Calculated properties

Calculations on BiPdSe (P2₁3, #198) with PBEsol+SOC yield a superconducting gap Δ of 0.032 meV, a London magnetic penetration depth of 79 nm, a coherence length of 1900 nm, an electronic specific heat coefficient γ including electron-phonon enhancement of 4.7 mJ/(K² mol of formula units), a total DOS at the Fermi level (both spins) of 0.48 per eV per atom and an unscreened plasma energy ħω_pl of 3.0 eV.

With HSE06, we obtain for MnIn₂O₄ (Fd-3m, #227) a magnitude of the largest Mn magnetic moment within atomic spheres of 4.16 μB.

Calculations on Hf₂NbZn₃ (P4/mmm, #123) with r2SCAN yield a main component V_zz of the EFG tensor at Hf of -3.74 ×10²¹ V/m², a η_Q(Hf) of 0.00, an unsigned quadrupole coupling constant (QCC) of Hf of 304 MHz, a highest Hf NQR frequency of 65.2 MHz, a main component V_zz of the EFG tensor at Nb of -0.76 ×10²¹ V/m² and a η_Q(Nb) of 0.00.

Calculations on Sc₄CoNi₂Pt (R-3m, #166) with r2SCAN yield a mean Sc Bader volume of 10.6 Å³, a mean Co Bader volume of 20.7 Å³, a mean Ni Bader volume of 19.7 Å³ and a mean Pt Bader volume of 27.3 Å³.

Calculations on Sc₃Ir₂Ga₉ (Immm, #71) with r2SCAN yield a worst-axis ρ_0λ of 30.8 ×10⁻¹⁶ Ω m².

Calculations on Na₂SmSbS₄ (P2/m, #10) with r2SCAN yield a heat of formation of -1.43 eV/atom.

With r2SCAN, we obtain for alpha-KHF2 (I4/mcm) an effective hole mass parallel to the ab plane of 4.5 mₑ.

Calculations on the Tl₄InI₅ (010) surface (Immm, #71) (slab thickness = 13.7 Å) with r2SCAN+rVV10 yield a surface energy of 0.16 J m-2.

With r2SCAN, we obtain for Dy₂NpN₄ (Pbam, #55) a Np-site m_spin magnitude (incl. SOC, excl. 4f moments) of 0.96 μB.

Calculations on Sr₂Ir₄SbAs₃ (P-4m2, #115) with r2SCAN yield an Im ε_inter at ħω = 0.5 eV of 42, an Im ε_inter at ħω = 0.75 eV of 36, an Im ε_inter at ħω = 1 eV of 29, an Im ε_inter at ħω = 1.25 eV of 25, an Im ε_inter at ħω = 1.5 eV of 24 and an Im ε_inter at ħω = 2 eV of 13.

With r2SCAN+D3(BJ), we obtain for 3R-WS2 (R3m) (-0.5% uniaxial strain along [11-20]) a unit-cell parameter a of 3.170 Å, a c-axis lattice parameter of 18.57 Å, a density of 7.667 g cm⁻³, a mean nearest-neighbour distance of 2.402 Å, a shortest W–neighbor distance in the first coordination shell of 2.402 Å and a maximum first-shell W–neighbour separation r_max of 2.407 Å. In the lab, unstrained WS2 (3R, R3m) shows a = 3.149, c = 18.434 Å and a density of 7.73 g/cm³.

With HSE06, we obtain for BiAlF₆ (R-3, #148) (P = 12 GPa) a frequency of the lowest Γ-point optical mode (negative values denote imaginary frequencies) of 100.0 cm⁻¹.

Calculations on LaAlGe (P6₃/mmc, #194) with r2SCAN yield a reflectance dip wavelength of 420 nm and a reflectivity at the dip of 41 %.

Calculations on the 119Sn Mössbauer resonance in PuIrSn (P-62m, #189) with r2SCAN yield a Sn Mössbauer shift δ (w.r.t. CaSnO₃ or SnO₂) of 1.66 mm/s.

With r2SCAN+rVV10, we obtain for CsCeS₂ (P6₃/mmc, #194) a Ce–S nearest-neighbor distance of 2.88 Å and a Cs–S nearest-neighbor distance of 3.50 Å.

With r2SCAN, we obtain for Rb₆Si₂O₇ (P2₁/c, #14) a density of 3.95 g cm⁻³, an energy relative to competing phases of -30 meV per atom and an E_coh per atom of 4.55 eV/atom.